Computed values

Compound, Space group, Theory, Result
tetragonal Au2ZrAl, P4/mmm, optB86b-vdW, conventional cell volume 70.71 Å³; number of atoms in the cell 4
trigonal barium zincate, P3_121, MACE-MPA-0 (machine-learned potential), conventional cell volume (12 atoms) 211.7 Å³; volume per atom 17.64 Å³
hexagonal LuSc3B8, P6/mmm, HISS, conventional cell volume 122.6 Å³; number of formula units Z 1
orthorhombic GdCoGa2, Cmcm, r2SCAN, conventional cell volume 278.2 Å³; number of formula units Z 4; volume per atom 17.39 Å³
monoclinic RbAgHfTe3, P2_1/m, PBEsol, conventional cell volume 375.4 Å³; number of formula units Z 2
tetragonal Pb3Zn2Te5, I-4m2, BLYP, conventional cell volume (Z = 2) 876.5 Å³; volume per atom 43.83 Å³
tetragonal MnNbO4, I4_1md, r2SCAN+U, conventional cell volume 269.8 Å³; number of formula units Z 4; volume per atom 11.24 Å³
BaSnS2, P21/c, r2SCAN+rVV10, conventional cell volume 461.4 Å³; number of atoms in the cell 16
tetragonal Sn5SSe4, I4/m, PBEsol, conventional cell volume 514.0 Å³; number of formula units Z 2
cubic Rb2SiCl6, Fm-3m, PET-OMat-S (machine-learned potential), conventional cell volume (36 atoms) 1043 Å³
tetragonal VW6Mo, P4/mmm, r2SCAN, conventional cell volume 124.3 Å³; number of formula units Z 1
perovskite calcium stannate, -, r2SCAN+D3, conventional cell volume (Z = 4) 245.0 Å³
Ga4Sb3As, I-42m, r2SCAN, conventional cell volume 435.4 Å³; number of formula units Z 2
Sr2TiBiSe6, R-3, r2SCAN, "conventional cell volume (hexagonal axes, Z = 3) 849.8 Å³; volume per atom 28.33 Å³"
hexagonal CaRh6Bi4, P-6m2, r2SCAN, conventional cell volume (11 atoms) 216.1 Å³
rhombohedral Ni2AuSn4, R-3m, r2SCAN, conventional cell volume (hexagonal axes) 413.5 Å³; number of formula units Z 3; volume per atom 19.69 Å³
tetragonal GaBAs2, P-4m2, r2SCAN, conventional cell volume (Z = 1) 71.88 Å³
rhombohedral Pd3Mg, R-3m, AM05, conventional cell volume (hexagonal axes) 178.5 Å³; number of formula units Z 3
cubic MgScRuCu, F-43m, LDA, conventional cell volume 237.5 Å³; number of formula units Z 4
monoclinic SbAsO4, P2_1/m, r2SCAN+rVV10, conventional cell volume (Z = 2) 175.2 Å³
rhombohedral ditungsten nitride, R-3m, PET-OMAD-S (machine-learned potential), "conventional cell volume (hexagonal axes, 9 atoms) 106.8 Å³"
monoclinic NiCu3Al, Cm, EAM (force field), conventional cell volume (10 atoms) 125.8 Å³; volume per atom 12.58 Å³
TiSiO4, Cmmm, SevenNet-l3i5 (machine-learned potential), conventional cell volume (12 atoms) 112.0 Å³
orthorhombic Th(PO4)I, Cmcm, r2SCAN+rVV10, conventional cell volume (28 atoms) 485.0 Å³